Within HSE06, Mg2Pt in I4/mcm, No. 140 (on the lattice of Mg2Ni) is found to have a theoretical Eg of 0.00 eV.